Computed values

crystal	symmetry	system	method	remark	result
monoclinic rubidium holmium bismuth sulfide (Rb2HoBiS4)	P2/m, no. 10	-	r2SCAN+rVV10	-	energy spacing of the two uppermost valence bands 0.55 eV
Ag4SeF2	Fdd2	-	DFT-r2SCAN	-	mean atoms-in-molecules (AIM) basin volume for Ag 19.1 Å3; mean atoms-in-molecules (AIM) basin volume for Se 22.7 Å3; mean atoms-in-molecules (AIM) basin volume for F 13.0 Å3
Nb6C5	P3112	-	DFT-r2SCAN	metallic, and in good metals electrons carry most of the heat	bulk/shear modulus ratio 1.47; longitudinal wave velocity 7.90 km/s; transverse sound velocity 4.72 km/s; average sound speed v_avg 5.23 km/s; Debye temp. 675 K; κ_min 1.8 W/(m·K)
tetragonal FeGeOS	P4/nmm, no. 129	-	DFT-HSE06	-	magnetic moment 1.0 μ_B/atom
RbGaSbH	P3m1	-	r2SCAN+rVV10	-	per-axis rms displacement of Rb atoms from equilibrium at 298 K 0.153 Å; per-axis rms displacement of Ga atoms from equilibrium at 298 K 0.119 Å; per-axis rms displacement of Sb atoms from equilibrium at 298 K 0.116 Å; per-axis rms displacement of H atoms from equilibrium at 298 K 0.185 Å
cubic gallium aluminum antimonide (Ga7AlSb8)	F-43m, no. 216	-	r2SCAN+rVV10	-	mean atomic volume 29 Å³/atom
trigonal Ta3Cu2Al3 intermetallic	P3m1, no. 156	-	DFT-r2SCAN	doubtful	room-temperature resistivity 95 μΩ-cm
rhombohedral LaIr intermetallic	R-3m, no. 166	on the lattice of LaCo	PET-OMat-S (machine-learned potential)	without LO-TO splitting	maximum zone-center phonon frequency (no LO-TO splitting) 163 cm-1
tetragonal ZrTiRh2 intermetallic	P4/mmm, no. 123	-	DFT-r2SCAN	-	electronic DOS at the Fermi energy 0.89 per eV per atom
cubic iridium arsenide (IrAs3)	Im-3, no. 204	at 300 K	DFT-r2SCAN	-	phonon thermal conductivity of the isotopically pure crystal 25 W/(m·K); isochoric heat capacity Cv 1.98 MJ/(m³ K); heat-capacity-weighted relative anharmonic linewidth (% of phonon frequency) 0.21; force from third-order IFCs as % of that from second-order IFCs at classical thermal displacements 11
β-LaSc3(BO3)4	R32, no. 155	-	DFT-r2SCAN	-	number of electrons in occupied 5d states per La atom 1.0; centroid of the occupied La 5d PDOS (E_VBM = 0) -3.12 eV; number of electrons in occupied 4f states per La atom 0.2; centroid of the occupied La 4f PDOS (E_VBM = 0) -2.20 eV; number of electrons in occupied 3d states per Sc atom 1.1; centroid of the occupied Sc 3d PDOS (E_VBM = 0) -3.27 eV
Ba2Ag5Zn5	Pmmm	-	DFT-r2SCAN	-	ωp 5.10 eV; r.m.s. Fermi speed 6.95 ×10⁵ m/s; ρ0 × λ 14.6 ×10⁻¹⁶ Ω m²; ωp,min 3.91 eV; maximum plasma frequency 6.38 eV; ρλ product along the best axis 10.3 ×10⁻¹⁶ Ω m²
orthorhombic Mg2NiZn2 intermetallic	Ibam, no. 72	-	DFT-r2SCAN	-	average Bader charge of Mg 1.47 e; average Bader charge of Ni -1.15 e; average Bader charge of Zn -0.89 e
rhombohedral silver manganese chromium sulfide (Ag3MnCr8S16)	R3m, no. 160	-	DFT-r2SCAN	-	magnetic moment 0.9 μ_B/atom
triclinic indium selenide (InSe3)	P1, no. 1	-	r2SCAN and r2SCAN+rVV10	signs depend on the cell's orientation	r11 (electronic contribution) 6.26 pm/V; r22 (electronic contribution) -5.73 pm/V; r33 (electronic contribution) -1.44 pm/V; r62 (electronic contribution) -2.70 pm/V; r42 (electronic contribution) -0.15 pm/V; r43 (electronic contribution) 1.01 pm/V
hexagonal Ti4ZnGeC2	P-6m2, no. 187	-	DFT-r2SCAN	-	mean atomic volume 14 Å³/atom
trigonal cesium scandium vanadium oxide (Cs3ScV2O8)	P-3m1, no. 164	-	DFT-r2SCAN	-	hull distance 0.0 meV atom⁻¹; atomization energy per atom 5.48 eV/atom; crystallographic density Dx 4.43 g/cm³
tetragonal Ca2MgPt4Zn3 intermetallic	P-4m2, no. 115	-	DFT-r2SCAN	-	first-neighbor distance r(Pt–Zn) 2.46 Å; first-neighbor distance r(Mg–Pt) 2.60 Å; first-neighbor distance r(Ca–Zn) 3.14 Å
hexagonal Ti4SnN2O	P-6m2, no. 187	-	DFT-HSE06	-	theoretical Eg 0.0 eV
cubic magnesium titanium oxide (Mg6TiO8)	Fm-3m, no. 225	mobile holes (h⁺)	r2SCAN+SOC	-	thermopower at 900 K for a doping level of 1e+18 cm⁻³ 880 μV K⁻¹; thermopower at 900 K for a doping level of 1e+19 cm⁻³ 682 μV K⁻¹; thermopower at 900 K for a doping level of 1e+20 cm⁻³ 483 μV K⁻¹; thermopower at 900 K for a doping level of 1e+21 cm⁻³ 284 μV K⁻¹
RbCuCl3	C2/c	-	DFT-r2SCAN	-	hull distance 9 meV atom⁻¹; atomization energy per atom 3.08 eV/atom; crystallographic density Dx 3.27 g/cm³
orthorhombic Li4Si2H	Cmmm, no. 65	-	DFT-r2SCAN	-	real part of the dielectric function at 633 nm 9.5; imaginary relative permittivity (2nk) at 633 nm 3.7
orthorhombic barium silver gold oxide (Ba4AgAuO6)	Cmcm, no. 63	at 10 GPa	DFT-HSE06	-	theoretical Eg 2.8 eV
monolayer MoSe2 on Ag(110)	-	-	r2SCAN+rVV10	-	work of separation without relaxation 0.782 J/m^2; out-of-plane spacing between the 2D layer and the electrode 2.586 Å; contact work function 4.149 eV
α-quartz SiO2	-	pair made of a N-for-O substitution and an Al-for-Si substitution	DFT-HSE06	the host may rearrange around Al_Si–N_O(+2)	defect magnetic moment μ in the q = +2 state 0 Bohr magnetons
orthorhombic manganese vanadium fluoride (MnVF5)	Immm, no. 71	-	DFT-HSE06	-	maximum absolute local magnetic moment on Mn (atomic-sphere integration) 4.16 Bohr magnetons; maximum absolute local magnetic moment on V (atomic-sphere integration) 1.54 Bohr magnetons
orthorhombic zirconium sulfide (ZrS3)	Cmcm, no. 63	+1.5% uniaxial strain along [001], other dimensions held	GFN1-xTB (tight binding)	doubtful: it relaxed to a cell whose proportions differ from the given one's by over 8%	conduction-band effective mass 0.65 m_0
tetragonal hafnium zirconium tantalum germanide (HfZrTa2Ge2)	I4mm, no. 107	+0.5% uniaxial strain along [110]	MACE-MPA-0 (machine-learned potential)	without LO-TO splitting	maximum zone-center phonon frequency (no LO-TO splitting) 225 cm-1
orthorhombic tantalum iron phosphide (TaFeP)	Pnma, no. 62	-	DFT-r2SCAN	-	modulus of elasticity in shear 159 GPa; Young's modulus of elasticity 402 GPa
monoclinic bismuth vanadium oxide (Bi4V2O11)	Cm, no. 8	F-for-O substitution, site 4b at 0.32 0.25 0.71	r2SCAN with HSE06 band edges	further charges may be stable; The perfect crystal gains by a distortion that a defect or a carrier set off in another calculation, so it is probably unstable at 0 K, and these numbers are for the undistorted form	zero-phonon transition energy for hole capture by the q = 0 defect 2.70 eV; structural relaxation energy after a defect of charge 0 captures a hole 1.02 eV; mean energy of the phonons coupled to hole capture by a centre of charge 0 63 meV; classical barrier height Eb for nonradiative h⁺ capture at q = 0 0.69 eV; free-to-bound emission peak (radiative hole capture, initial q = 0) 1.68 eV; full width at half maximum of the emission band at 300 K for hole capture at charge 0 0.65 eV
CuGaTeSe	I212121	holes	r2SCAN+SOC	The undoped crystal's own electrons and holes change the coefficient by 10 μV/K or more up to 10¹⁸ per cm³ at 600 K and up to 10¹⁹ at 900 K, and the second set's often at heavier doping and lower temperature too. Those values, of which some even have their sign reversed, hang on the gap, and on giving electrons and holes the same relaxation time. r2SCAN usually makes a gap too narrow. HSE06 gives these bands a gap of 1.09 eV	thermopower at 300 K for a doping level of 1e+18 cm⁻³ 458 μV K⁻¹; thermopower at 300 K for a doping level of 1e+19 cm⁻³ 269 μV K⁻¹; thermopower at 300 K for a doping level of 1e+20 cm⁻³ 114 μV K⁻¹; thermopower at 300 K for a doping level of 1e+21 cm⁻³ 48 μV K⁻¹
orthorhombic La3SbN2	Pmmn, no. 59	mobile holes (h⁺)	HSE06+SOC	-	thermopower at 300 K for a doping level of 1e+18 cm⁻³ 420 μV K⁻¹; thermopower at 300 K for a doping level of 1e+19 cm⁻³ 233 μV K⁻¹; thermopower at 300 K for a doping level of 1e+20 cm⁻³ 81 μV K⁻¹